Calculated properties

Compound; Symmetry; Method; Cell volume (hexagonal axes) [Å³]; Number of formula units Z
IrRh; R-3m; r2SCAN; 83.71; 3